{"formula": "Tl2MnSnTe4", "sg": "I-42m", "xc": "MN15-L", "total magnetic moment per formula unit [μB]": 0.00}